{"compound": "GeSbBr₈", "space_group": "C2", "system": "spin-paired calculation", "method": "r2SCAN+rVV10", "density [g/cc]": 4.23, "cohesive energy [eV/atom]": 2.42}
{"compound": "Bi₂Rh₂Y", "space_group": "Pmmn", "method": "r²SCAN", "density [g/cc]": 10.5}
{"compound": "Pb₅Sn₃O₈", "space_group": "I4mm", "method": "r²SCAN", "density [g/cc]": 8.018, "mean nearest-neighbour distance [Å]": 2.234, "lattice constant a [Å]": 7.829, "unit-cell edge length c [Å]": 10.27, "average Sn-site bond length (4 nearest neighbors) [Å]": 2.201}
{"compound": "In₂Zr₄C₃", "space_group": "P-3m1", "method": "r2SCAN+rVV10", "density [g/cc]": 6.97, "formation energy ΔEcp relative to the most competing phases [meV/atom]": 37, "cohesive energy [eV/atom]": 6.62, "Fermi-level density of states [per eV per atom]": 0.46}
{"compound": "Mo₂VC₂", "space_group": "P-3m1", "system": "spin-paired calculation", "method": "r²SCAN", "density [g/cc]": 8.07, "cohesive energy [eV/atom]": 6.53, "Fermi-level density of states [per eV per atom]": 0.478}
{"compound": "Be₁₅Cu₂Ir", "space_group": "Imm2", "method": "r²SCAN", "density [g/cc]": 4.90, "cohesive energy [eV/atom]": 4.20, "Fermi-level density of states [per eV per atom]": 0.152}
{"compound": "TiBr₂", "space_group": "R3m", "method": "rev-vdW-DF2", "density [g/cc]": 5.08, "experiment": "TiBr2 (CdI2 type, P-3m1): density = 4.66 g/cm³ (X-ray diffraction)"}
{"compound": "amorphous Ge26S64Se10", "method": "r2SCAN+rVV10", "remark": "a learned potential made the glass", "density [g/cc]": 2.707, "tensile modulus [GPa]": 11.235, "mean coordination number": 2.520, "average distance between bonded atoms [Å]": 2.229, "formation energy E_f [eV/atom]": -0.204}
{"compound": "GaBeAsTe", "space_group": "P3m1", "method": "r2SCAN+rVV10", "density [g/cc]": 5.19, "formation energy ΔEcp relative to the most competing phases [meV/atom]": 25, "cohesive energy [eV/atom]": 3.55}
{"compound": "PbO", "space_group": "Ibam", "method": "r2SCAN+rVV10", "density [g/cc]": 9.58, "formation energy ΔEcp relative to the most competing phases [meV/atom]": 9, "cohesive energy [eV/atom]": 4.24, "experiment": "PbO (phase not stated): density = 9.6 g/cm³, cohesive energy = 662 kJ/mol (heats of formation)"}
{"compound": "La₅Si₂", "space_group": "C2/c", "method": "r²SCAN", "density [g/cc]": 5.54}
{"compound": "LaVAl2", "space_group": "P-1", "method": "r²SCAN", "density [g/cc]": 4.92, "formation energy ΔEcp relative to the most competing phases [meV/atom]": 95, "cohesive energy [eV/atom]": 4.29, "Fermi-level density of states [per eV per atom]": 0.68}